Pd5Pt4Ga4 in I4/m / DFT-r2SCAN / colour CIELAB (L*) 80 / colour CIELAB (a*) 0.00 / colour CIELAB (b*) 8 / colour CIELAB (C*) 8
Ca2Cu3Ga2 in C2/m / DFT-r2SCAN / colour CIELAB (L*) 81 / colour CIELAB (a*) 1 / colour CIELAB (b*) 7 / colour CIELAB (C*) 7
La2Mg4NiPd in Amm2 / DFT-r2SCAN / colour CIELAB (L*) 84 / colour CIELAB (a*) -2 / colour CIELAB (b*) 5 / colour CIELAB (C*) 5
Zn2Ga5Al4 in P-1 / DFT-r2SCAN / colour CIELAB (L*) 97 / colour CIELAB (a*) 0.00 / colour CIELAB (b*) 0.00 / colour CIELAB (C*) 0.00
Pd7GaAs2 in I4/mmm / DFT-r2SCAN / colour CIELAB (L*) 82 / colour CIELAB (a*) 1 / colour CIELAB (b*) 6 / colour CIELAB (C*) 7
Y3AuAl3Ge2 in P-62m / DFT-r2SCAN / colour CIELAB (L*) 77 / colour CIELAB (a*) 1 / colour CIELAB (b*) -4 / colour CIELAB (C*) 4
Ti5Fe4Co in P4/mmm / DFT-r2SCAN / colour CIELAB (L*) 79 / colour CIELAB (a*) 1 / colour CIELAB (b*) 0.00 / colour CIELAB (C*) 1
TiV8W3 in P3m1 / DFT-r2SCAN / colour CIELAB (L*) 82 / colour CIELAB (a*) 1 / colour CIELAB (b*) 0.00 / colour CIELAB (C*) 1